SnFe8 in I4/mmm / DFT (r2SCAN) (remark: doubtful: it relaxed to a cell whose proportions differ from the given one's by over 8%) / conventional cell volume 233.0 Å³ / number of formula units Z 2 / volume per atom 12.95 Å³
B3P2N in Imm2 / DFT-PBE / unit cell volume (12 atoms) 116.4 Å³ / volume per atom 9.704 Å³
AlInAsSb in P3m1 / PET-MAD-S 1.6 (machine-learned potential) / unit cell volume 115.7 Å³ / number of formula units Z 1
B31 rhodium monogermanide / rev-vdW-DF2 / volume of the conventional unit cell 122.1 Å³ / number of formula units Z 4
cesium monoxide in R-3m / r²SCAN+D3(BJ) / unit cell volume (hexagonal axes) 598.0 Å³ / number of formula units Z 6 / volume per atom 33.22 Å³
ZrGe7O16 in Immm / hybrid DFT (HSE06) / unit-cell volume 467.5 Å³ / number of formula units Z 2
Sr3As2O8 in R-3m / PET-MAD-S 1.6 (machine-learned potential) / cell volume V (hexagonal axes) 543.2 Å³ / number of atoms in the cell 39
Ba3Mg2Cu2Sb4 in P-3m1 / vdW-DF3-opt2 / unit cell volume (11 atoms) 329.8 Å³
TiPtGe in P4/nmm / DFT-PBEsol / volume of the unit cell 109.2 Å³ / number of atoms in the cell 6 / volume per atom 18.19 Å³
zinc-blende GaSb in F-43m / DFT-PBEsol / volume of the unit cell (8 atoms) 227.8 Å³
Mo5NbTa6 in Immm / MACE-MPA-0 (machine-learned potential) / cell volume 410.4 Å³ / number of formula units Z 2 / volume per atom 17.10 Å³
PbCd8Ge7P16 in I-4 / r²SCANh / cell volume V 1462 Å³ / number of formula units Z 2 / volume per atom 22.84 Å³
2H-copper(I) gallium oxide / PBE+D3(BJ) / volume of the unit cell 90.66 Å³ / number of formula units Z 2 / volume per atom 11.33 Å³
Ga2Co2Sr in I4/mmm / SevenNet-0 (machine-learned potential) / cell volume 180.0 Å³ / number of formula units Z 2
Ni2PdRuGe4 in Pm / DFT-PBE / unit cell volume (Z = 1) 118.6 Å³
RhBaSi3 in Fmm2 / BEEF-vdW / conventional cell volume (Z = 4) 392.0 Å³
PaAuCsS3 in Cmcm / r²SCAN+rVV10 / unit cell volume (24 atoms) 660.0 Å³
W3TeSe8 in R-3m / r²SCAN+rVV10 / unit cell volume (hexagonal axes) 833.4 Å³ / number of formula units Z 3 / volume per atom 23.15 Å³
monoclinic strontium metaniobate / DFT (r2SCAN) / conventional cell volume (36 atoms) 477.4 Å³
Mg6Te5S in Pm / DFT-PBEsol / volume of the conventional unit cell 375.2 Å³ / number of atoms in the cell 12
Ga2Co3Y in P6/mmm / DFT (r2SCAN) / unit cell volume (18 atoms) 266.6 Å³
Al3NiY3Ge2 in P-62m / PET-OMat-S (machine-learned potential) / volume of the unit cell (9 atoms) 174.8 Å³
Zn2GeTe4 in I-42m / r²SCAN+rVV10 / cell volume (Z = 2) 422.9 Å³
IrTi4Se8 in P-3m1 / DFT (r2SCAN) / cell volume V 265.7 Å³ / number of formula units Z 1 / volume per atom 20.44 Å³
SnAgZr4C2 in P-6m2 / r²SCAN+D3(BJ)+SOC / cell volume V 139.8 Å³ / number of atoms in the cell 8
InSc2GaO6 in R3 / optB88-vdW / unit cell volume (hexagonal axes) 353.6 Å³ / number of formula units Z 3
magnesium nitride chloride in I-42d / DFT (r2SCAN) / unit-cell volume 282.2 Å³ / number of atoms in the cell 16 / volume per atom 17.64 Å³
SnAgBr3 in P21/m / r²SCAN+rVV10 / unit-cell volume (10 atoms) 289.5 Å³
CsPaI6 in R-3m / r²SCAN+rVV10 / volume of the unit cell (hexagonal axes, 24 atoms) 1137 Å³
PtRhTa in Imm2 / PET-OMAD-S (machine-learned potential) / unit cell volume 91.18 Å³ / number of atoms in the cell 6
NbTa4Mo in C2/m / hybrid DFT (HSE06) / unit-cell volume 211.4 Å³ / number of atoms in the cell 12
PbCsSb in Imm2 / r²SCAN+rVV10 / unit cell volume 489.2 Å³ / number of atoms in the cell 12